Formula; Space group; Case; lab value; Theory; Remark; Result
CaMgSiO4 olivine; -; -; bulk modulus 113 GPa (olivine, single crystal, 300 K, isothermal, K' fixed at 4, natural sample with minor Fe, high-pressure X-ray diffraction); r2SCAN meta-GGA; -; bulk modulus B0 111 GPa
tetragonal N5 Sc4 Ti1; #139; -; -; r2SCAN meta-GGA; -; "vibrational contribution to the free energy at 50 K 72 meV per atom; vibrational contribution to the free energy at 100 K 71 meV per atom; vibrational contribution to the free energy at 200 K 66 meV per atom; vibrational contribution to the free energy at 298 K 54 meV per atom; vibrational contribution to the free energy at 600 K -18 meV per atom; vibrational contribution to the free energy at 1000 K -168 meV per atom"
BeSiSb2; I-42d; -; -; r²SCAN+rVV10; -; bulk modulus B0 64 GPa
tetragonal Al2 Ge1 S1; #122; hole carriers; -; HSE06 + spin-orbit coupling; -; "thermopower S with 1e+18 carriers/cm³ at 300 K 598 μV/K; thermopower S with 1e+19 carriers/cm³ at 300 K 402 μV/K; thermopower S with 1e+20 carriers/cm³ at 300 K 224 μV/K; thermopower S with 1e+21 carriers/cm³ at 300 K 114 μV/K"
EuRuRhGe2; I-4m2; -; -; r2SCAN meta-GGA; -; "europium 5d density of states at the Fermi energy per eV per europium atom 0.27; europium 4f density of states at the Fermi energy per eV per europium atom 1.35; ruthenium 4d density of states at the Fermi energy per eV per ruthenium atom 0.59; rhodium 4d density of states at the Fermi energy per eV per rhodium atom 0.25; germanium 4s density of states at the Fermi energy per eV per germanium atom 0.032; germanium 4p density of states at the Fermi energy per eV per germanium atom 0.20"
rhombohedral As4 In7 Sb3; #160; -; -; DFT (PBEsol); "metallic, and in good metals electrons carry most of the heat; the lattice part leaves out scattering by electrons, so may be too high"; "lowest optical phonon frequency at Γ (imaginary shown as negative) 20.99 cm^-1; κl,avg (300 K) 7.553 W/m·K; lattice thermal conductivity perpendicular to the c axis at 300 K 8.149 W/m·K; isotropic average of the lattice thermal conductivity tensor at 300 K in the absence of isotopic disorder 7.572 W/m·K"
tetragonal Cr1 Nb4 Si3; #140; -; -; r2SCAN meta-GGA; metallic, and in good metals electrons carry most of the heat; "bulk-to-shear modulus ratio 1.65; longitudinal sound velocity vL 7.02 km s⁻¹; transverse sound velocity 4.06 km s⁻¹; average sound speed v_avg 4.51 km s⁻¹; Debye characteristic temperature 540 K; κ_min 1.4 W/m·K"
(110)-oriented monoclinic Mn3 O4 Rb2 surface; #15; Rb-terminated, with O beneath; -; r²SCAN+U; -; outward shift δz of outer Rb atoms with respect to mid-slab -0.09 angstrom